First-principles data

Compound  Space group  Functional  Result
lanthanum lutetium oxide  R-3c, rhombohedral  DFT (r2SCAN)  unit-cell volume (hexagonal axes) 442.2 Å³; number of atoms in the cell 30; volume per atom 14.74 Å³
intermetallic TiCuAuGa  F-43m, cubic  DFT (r2SCAN)  unit-cell volume 240.3 Å³; number of formula units Z 4
barium samarium tantalate  Pn-3, cubic  DFT (r2SCAN)  unit-cell volume 626.0 Å³; number of atoms in the cell 40
intermetallic YVIr2Al  I-4m2, tetragonal  DFT (r2SCAN)  unit-cell volume 178.1 Å³; number of atoms in the cell 10
Co2NiPtGe2Si2  P4mm, tetragonal  MACE-MPA-0 (machine-learned potential)  unit-cell volume (Z = 1) 104.6 Å³
TiNBr  R-3m  r2SCAN+D3(BJ)  unit-cell volume (hexagonal axes) 289.0 Å³; number of atoms in the cell 18
silver yttrium telluride (AgYTe2)  I-42d, tetragonal  PET-OMat-S (machine-learned potential)  unit-cell volume 602.0 Å³; number of atoms in the cell 16
Ca3YSe4  Cmmm  r2SCAN+rVV10  unit-cell volume (Z = 2) 399.5 Å³; volume per atom 24.97 Å³
intermetallic Ir2TiAl  P4/mmm, tetragonal  DFT (r2SCAN)  unit-cell volume 56.72 Å³; number of formula units Z 1
CmHfTa3C5  R3m, rhombohedral  DFT (r2SCAN)  unit-cell volume (hexagonal axes) 367.5 Å³; number of atoms in the cell 30
magnesium orthotitanate  Imma, orthorhombic  DFT (r2SCAN)  unit-cell volume (56 atoms) 598.7 Å³
indium zinc sulfide  I-4, tetragonal  PET-OMAD-S (machine-learned potential)  unit-cell volume (Z = 2) 328.1 Å³; volume per atom 23.44 Å³
InGaP2  P4/mmm  MACE-MPA-0 (machine-learned potential)  unit-cell volume 76.49 Å³; number of formula units Z 1
KCuP3  Cmmm  DFT (r2SCAN)  unit-cell volume 529.2 Å³; number of atoms in the cell 20
C15b NdMgNi4  -  DFT (r2SCAN)  unit-cell volume (Z = 4) 347.8 Å³; volume per atom 14.49 Å³
Be2B3P7O24  P2  r2SCAN+rVV10  unit-cell volume 396.0 Å³; number of formula units Z 1
calcium selenide (Ca2Se3)  P-1, triclinic  DFT (PBEsol)  unit-cell volume (Z = 1) 128.0 Å³
In2GaAlAs4  Cm  SevenNet-0 (machine-learned potential)  unit-cell volume 426.4 Å³; number of atoms in the cell 16
lithium mercury bromide (LiHgBr3)  C2/m, monoclinic  optB88-vdW  unit-cell volume (20 atoms) 577.5 Å³
Sr9Sb3N2  P-3m1  r2SCAN+rVV10  unit-cell volume (Z = 1) 424.3 Å³
ScSF  P63/mmc, hexagonal  AM05  unit-cell volume 84.95 Å³; number of atoms in the cell 6; volume per atom 14.16 Å³
kotoite-type Mg3B2O6  -  DFT (PBEsol)  unit-cell volume 204.0 Å³; number of atoms in the cell 22
La2AlInSe4  Pm  DFT (PBEsol)  unit-cell volume (8 atoms) 198.0 Å³
NaScNb2O6  P4/mmm  MACE-MPA-0 (machine-learned potential)  unit-cell volume (Z = 1) 127.8 Å³
K2H(BH4)  Imm2, orthorhombic  DFT (r2SCAN)  unit-cell volume (16 atoms) 223.8 Å³
Pb2ZrTiO6  Amm2  DFT (PBE)  unit-cell volume (20 atoms) 283.9 Å³
MnP-type platinum monogermanide  Pnma, orthorhombic  DFT (PBEsol)  unit-cell volume 129.4 Å³; number of formula units Z 4
Hf2NbAu  P4/mmm  r2SCAN+SOC  unit-cell volume 77.57 Å³; number of atoms in the cell 4
MnTc(BO3)2  R-3, rhombohedral  r2SCAN+U  unit-cell volume (hexagonal axes) 292.8 Å³; number of atoms in the cell 30
PbUZrO6  P-31c  DFT (r2SCAN)  unit-cell volume 287.1 Å³; number of atoms in the cell 18; volume per atom 15.95 Å³
HfSi3  Pmma  DFT (r2SCAN)  unit-cell volume (Z = 20) 1457 Å³
Ba2SiSe2S3  Cm, monoclinic  DFT (r2SCAN)  unit-cell volume (16 atoms) 460.1 Å³; volume per atom 28.75 Å³